First-principles data

Within r²SCAN+rVV10, rhombohedral Rb$_{3}$K$_{3}$SrI$_{8}$ in R$\bar{3}$m is found to have a phonon free energy at 50 K of 11 meV per atom, a phonon free energy at 100 K of -1 meV per atom, a phonon free energy at 200 K of -39 meV per atom, a phonon free energy at 298 K of -90 meV per atom, a phonon free energy at 600 K of -290 meV per atom and a phonon free energy at 1000 K of -616 meV per atom. Within r2SCAN meta-GGA, orthorhombic TlAlSiO$_{4}$ in Pnma is found to have a phonon free energy at 50 K of 81 meV per atom, a phonon free energy at 100 K of 77 meV per atom, a phonon free energy at 200 K of 64 meV per atom, a phonon free energy at 298 K of 44 meV per atom, a phonon free energy at 600 K of -51 meV per atom and a phonon free energy at 1000 K of -229 meV per atom. tetragonal TmCoIn$_{5}$ in P4/mmm was studied in r2SCAN meta-GGA, where its phonon free energy at 50 K equals 21 meV per atom, its phonon free energy at 100 K equals 15 meV per atom, its phonon free energy at 200 K equals -11 meV per atom, its phonon free energy at 298 K equals -49 meV per atom, its phonon free energy at 600 K equals -209 meV per atom and its phonon free energy at 1000 K equals -481 meV per atom.